At the DFT-r2SCAN level, GeIr$_{2}$SiSr (space group I4mm, No. 107) shows a B$_{0}$ of 109 GPa.
According to DFT-r2SCAN, Dy$_{2}$O$_{14}$S$_{2}$Te$_{2}$Zn (space group P-1, No. 2) has an average self-force constant of Dy of 213 N/m, an average self-force constant of Zn of 151 N/m, an average self-force constant of Te of 493 N/m, an average self-force constant of S of 1236 N/m and an average self-force constant of O of 304 N/m.